intermetallic Mn<sub>5</sub>Fe<sub>5</sub>Ga<sub>2</sub> (Cm), (312) facet / r2SCAN / surface energy γ: 1.77 J/m^2
Li2Mg2SiTe (R-3m), (01-15) surface / r2SCAN / surface energy γ: 0.58 J/m^2
RhTeS<sub>2</sub> (R-3m), (11-20) facet, 8.8 Å thick layer / HSE06 (remark: doubtful: it includes the strain energy of another functional's geometry) / surface energy γ: 0.62 J/m^2
mercury zinc selenide HgZn<sub>2</sub>Se<sub>3</sub> (Cc), (010) facet, HgZnSe-terminated, with Se beneath / r²SCAN+rVV10 / surface energy γ: 0.43 J/m^2
CuCdGaS3 (C2221), (110) surface / r2SCAN / surface energy γ: 0.51 J/m^2
Sc₂Rh₅ZnB₂ (P4/mbm, tetragonal), (110) face, a half layer of Zn termination above ScRh₂ / r2SCAN / surface energy γ: 2.11 J/m^2
lanthanum scandium chromium sulfide La<sub>2</sub>ScCrS<sub>6</sub> (P2<sub>1</sub>/c), (001) facet, terminated by a half layer of La<sub>2</sub>S<sub>2</sub>, with 2 S, ScCr, 2 S and La<sub>2</sub>S<sub>2</sub> beneath / r2SCAN / surface energy γ: 1.13 J/m^2
intermetallic Co<sub>5</sub>Al<sub>6</sub> (Immm), (100) facet / r2SCAN / surface energy γ: 2.19 J/m^2
V5SiC2 (Cmcm), (150) surface / r2SCAN / surface energy γ: 2.54 J/m^2
D019 Sc<sub>3</sub>In, (10-10) facet, ScIn-terminated, with 2 Sc beneath / r2SCAN / surface energy γ: 1.27 J/m^2
intermetallic LiMg<sub>2</sub>Tl (Fm-3m), (110) facet, LiMg<sub>2</sub>Tl-terminated, with LiMg<sub>2</sub>Tl beneath / r2SCAN / surface energy γ: 0.56 J/m^2
intermetallic Sr<sub>3</sub>NiCu<sub>2</sub> (Pnma), (101) facet, non-spin-polarized / r2SCAN / surface energy γ: 0.60 J/m^2
intermetallic MnPt<sub>2</sub>Al<sub>4</sub> (R-3m), (01-15) facet / r2SCAN / surface energy γ: 1.36 J/m^2
Ag₂HgSnTe₂Se₂ (#5), (111̄) slab / r²SCAN+rVV10 (remark: perhaps lowered by a distortion) / surface energy γ: 0.34 J/m^2
TiTa2Re2 (I4/mmm), (107) surface / PBEsol / surface energy γ: 3.25 J/m^2
hafnium tin oxide HfSnO<sub>4</sub> (Pmmm), (010) facet / r2SCAN / surface energy γ: 1.36 J/m^2
Sr<sub>3</sub>SbBO<sub>3</sub> (P6<sub>3</sub>/mmc), (11-24) facet / r2SCAN / surface energy γ: 0.87 J/m^2
SrTa<sub>2</sub>Sb<sub>2</sub>O<sub>9</sub> (I4/mmm), (101) facet / r2SCAN (remark: perhaps lowered by a distortion) / surface energy γ: 0.62 J/m^2
CdGa<sub>6</sub>GeAs<sub>8</sub> (P-42m), (102) facet / r2SCAN / surface energy γ: 0.67 J/m^2
tantalum carbide Ta<sub>3</sub>C<sub>2</sub> (R-3c), (10-11) facet, 9.0 Å thick layer / PET-OMat-S (machine-learned potential) / surface energy γ: 3.16 J/m^2
KBa<sub>3</sub>SiS<sub>3</sub> (Pban), (001) facet / r2SCAN / surface energy γ: 0.18 J/m^2
Sn<sub>4</sub>GeSe<sub>5</sub> (I4), (100) facet, 13.9 Å thick layer / PBEsol / surface energy γ: 0.30 J/m^2
intermetallic MnCo<sub>4</sub> (I4/m), (100) facet, 8.2 Å thick layer / r2SCAN / surface energy γ: 2.38 J/m^2
Ti<sub>4</sub>GeSi<sub>7</sub> (I2<sub>1</sub>2<sub>1</sub>2<sub>1</sub>), (312) facet / r2SCAN / surface energy γ: 1.76 J/m^2